We ran PW91 on orthorhombic VTaGe2 (space group Pmm2, #25) and found that its unit cell volume is 63.61 Å³ and its number of formula units Z is 1. We ran DFT (PBEsol) on K2PdSe2 (space group Cmc21) and found that its unit cell volume is 545.0 Å³ and its number of formula units Z is 4. When tetragonal HfRuPdSi2 (space group I-4m2, #119) is calculated with DFT (PBEsol), the unit cell volume (10 atoms) is 151.0 Å³ and the volume per atom is 15.10 Å³. We ran DFT-LDA on monoclinic CdHgZn2Te2Se2 (space group Pm, #6) and found that its unit cell volume is 215.6 Å³ and its number of formula units Z is 1. When orthorhombic BeGeCl4 (space group Cmcm, #63) is calculated with r2SCAN+rVV10, the unit cell volume is 575.5 Å³ and the number of atoms in the cell is 24. We ran DFT-LDA on B1 magnesium selenide and found that its unit cell volume (8 atoms) is 157.2 Å³. We ran DFT (PBEsol) on cubic Fe3Rh (space group Fm-3m, #225) and found that its unit cell volume is 194.4 Å³ and its number of atoms in the cell is 16. When tetragonal Ba4BiTe2Br (space group I4/mmm, #139) is calculated with HSE06 hybrid DFT, the unit cell volume (16 atoms) is 695.9 Å³. We ran MACE-MPA-0 (machine-learned potential) on trigonal HfZr2S6 (space group P-3m1, #164) and found that its unit cell volume is 165.8 Å³ and its number of formula units Z is 1. We ran r2SCAN meta-GGA on cubic lead fluoride (space group Fm-3m, #225) and found that its unit cell volume (12 atoms) is 207.6 Å³. We ran SevenNet-0+D3(BJ) (machine-learned potential) on CaPbTi2O6 (space group Pmm2) and found that its unit cell volume is 129.8 Å³ and its number of atoms in the cell is 10. When monoclinic MnFe2S4 (space group Pc, #7) is calculated with HSE06 hybrid DFT, the unit cell volume is 314.3 Å³ and the number of formula units Z is 2. We ran r2SCAN meta-GGA on marcasite-type FeP2 (space group Pnnm) and found that its unit cell volume (Z = 2) is 75.91 Å³ and its volume per atom is 12.65 Å³. We ran DFT (PBEsol) on LaNiO2 (space group P4/mmm) and found that its unit cell volume (4 atoms) is 50.57 Å³. When orthorhombic TaNbMoP3 (space group Amm2, #38) is calculated with PET-MAD-S 1.6 (machine-learned potential), the unit cell volume (Z = 2) is 184.3 Å³. We ran PET-OMAD-S (machine-learned potential) on WMoRu3Ir3 (space group Amm2) and found that its unit cell volume is 224.4 Å³, its number of formula units Z is 2 and its volume per atom is 14.02 Å³. When trigonal Al5BSb6 (space group P3m1, #156) is calculated with DFT-LDA, the unit cell volume is 318.5 Å³ and the number of formula units Z is 1. When PtRu (space group R-3m) is calculated with SevenNet-l3i5 (machine-learned potential), the unit cell volume (hexagonal axes, 6 atoms) is 88.84 Å³. When trigonal Sc2Ga4O9 (space group P-3c1, #165) is calculated with HSE06 hybrid DFT, the unit cell volume is 317.7 Å³ and the number of formula units Z is 2. When trigonal Ga2NP (space group P3m1, #156) is calculated with HISS, the unit cell volume (Z = 2) is 122.1 Å³. We ran r2SCAN meta-GGA on monoclinic Cs2RbBiF6 (space group P2_1/c, #14) and found that its unit cell volume is 466.0 Å³ and its number of atoms in the cell is 20. We ran rMS-RPBEl on orthorhombic Rb2NaAgTiSe4 (space group C222, #21) and found that its unit cell volume (Z = 2) is 619.9 Å³ and its volume per atom is 34.44 Å³. When L12 Pt3Sn (space group Pm-3m, #221) is calculated with BEEF-vdW, the unit cell volume (Z = 1) is 68.17 Å³ and the volume per atom is 17.04 Å³. When monoclinic Cu4SnSiS6 (space group Cm, #8) is calculated with HSE12, the unit cell volume is 458.1 Å³ and the number of atoms in the cell is 24.